Calculated properties

* KTlZnCl₆ (space group P312): r2SCAN+rVV10 EFG V_zz (K) -0.78 ×10²¹ V/m², asymmetry parameter η of the K EFG tensor 0.00, abs(C_Q) for K 1.14 MHz, highest K NQR frequency 0.572 MHz, EFG V_zz (Tl) 2.14 ×10²¹ V/m², asymmetry parameter η of the Tl EFG tensor 0.00
* RbCr₂Cl₆ (space group P3̄1m): r2SCAN+U+rVV10 EFG V_zz (Rb) -3.94 ×10²¹ V/m², asymmetry parameter η of the Rb EFG tensor 0.28, abs(C_Q) for Rb 12.7 MHz, highest Rb NQR frequency 6.45 MHz, EFG V_zz (Cr) 5.37 ×10²¹ V/m², asymmetry parameter η of the Cr EFG tensor 0.04
* Tl₆SnBr₈ (space group R3̄): r2SCAN+rVV10 EFG V_zz (Tl) 2.97 ×10²¹ V/m², asymmetry parameter η of the Tl EFG tensor 0.76, EFG V_zz (Sn) 0.83 ×10²¹ V/m², asymmetry parameter η of the Sn EFG tensor 0.00
* Tl₂PtBrCl₅ (space group I4mm): r2SCAN+rVV10 EFG V_zz (Tl) -2.66 ×10²¹ V/m², asymmetry parameter η of the Tl EFG tensor 0.11, EFG V_zz (Br) 55.0 ×10²¹ V/m², asymmetry parameter η of the Br EFG tensor 0.00, abs(C_Q) for Br 410 MHz, highest Br NQR frequency 205 MHz
* ZrCu₂P₂ (space group Cmcm): DFT-r2SCAN EFG V_zz (Zr) -0.39 ×10²¹ V/m², asymmetry parameter η of the Zr EFG tensor 0.31, abs(C_Q) for Zr 1.68 MHz, highest Zr NQR frequency 0.495 MHz
* Cs₂PbNp₂Se₆ (space group C2/m): r2SCAN+rVV10 EFG V_zz (Cs) -9.83 ×10²¹ V/m², asymmetry parameter η of the Cs EFG tensor 0.35, abs(C_Q) for Cs 0.815 MHz, highest Cs NQR frequency 0.172 MHz, EFG V_zz (Pb) -2.26 ×10²¹ V/m², asymmetry parameter η of the Pb EFG tensor 0.21
* La2Pd2AsP (space group P-6m2): DFT-r2SCAN EFG V_zz (La) -0.85 ×10²¹ V/m², asymmetry parameter η of the La EFG tensor 0.00, abs(C_Q) for La 4.25 MHz, highest La NQR frequency 0.910 MHz, EFG V_zz (As) -7.18 ×10²¹ V/m², asymmetry parameter η of the As EFG tensor 0.00
* Ca₃SbO₆ (space group C2/m): DFT-r2SCAN EFG V_zz (Sb) 7.64 ×10²¹ V/m², asymmetry parameter η of the Sb EFG tensor 0.22, abs(C_Q) for Sb 100 MHz, highest Sb NQR frequency 29.8 MHz
* IrCuB (space group Fdd2): DFT-r2SCAN EFG V_zz (Cu) 2.72 ×10²¹ V/m², asymmetry parameter η of the Cu EFG tensor 0.65, abs(C_Q) for Cu 14.5 MHz, highest Cu NQR frequency 7.72 MHz, EFG V_zz (B) -1.21 ×10²¹ V/m², asymmetry parameter η of the B EFG tensor 0.74
* iron monogermanide (FeGe) (space group Pnma): DFT-r2SCAN EFG V_zz (Fe) -2.38 ×10²¹ V/m², asymmetry parameter η of the Fe EFG tensor 0.42, EFG V_zz (Ge) -8.67 ×10²¹ V/m², asymmetry parameter η of the Ge EFG tensor 0.11, abs(C_Q) for Ge 41.1 MHz, highest Ge NQR frequency 6.84 MHz
* La₂Rh₄AuSb₃ (space group P4̄m2): DFT-r2SCAN EFG V_zz (La) 3.21 ×10²¹ V/m², asymmetry parameter η of the La EFG tensor 0.28, abs(C_Q) for La 16.0 MHz, highest La NQR frequency 3.40 MHz
* magnesium manganese(III) oxide (MgMn₂O₄) (space group I4₁/amd): r2SCAN+U EFG V_zz (Mg) -0.52 ×10²¹ V/m², asymmetry parameter η of the Mg EFG tensor 0.23, abs(C_Q) for Mg 2.51 MHz, highest Mg NQR frequency 0.745 MHz, EFG V_zz (Mn) 1.68 ×10²¹ V/m², asymmetry parameter η of the Mn EFG tensor 0.88